DFT results

We ran r2SCAN+rVV10 on R-3m PtTe(0001) on R-3m SrUO4(01-12) (remark: this method failed a lab check: work of separation) and found that its W<sub>sep</sub> is 0.49 J/m2.

When P-6m2 GaSe(0001) on P63/mmc Al5C3N(0001) is calculated with r2SCAN+rVV10, the W<sub>sep</sub> is 0.308 J/m2, the shortest interfacial contact distance is 3.29 Å and the interface dipole potential is 0.00489 eV.

We ran r2SCAN+rVV10 on ZrAl<sub>3</sub> (001)/bcc W (110), lattice match 2 and found that its W<sub>sep</sub> is 4.32 J/m2, its shortest interfacial contact distance is 2.56 Å and its contact potential difference (CPD) is -0.746 eV.

When LiH (100)/LiF (100) is calculated with r2SCAN+rVV10, the W<sub>sep</sub> is 0.881 J/m2, the shortest interfacial contact distance is 2.01 Å and the interface dipole potential is 0.751 eV.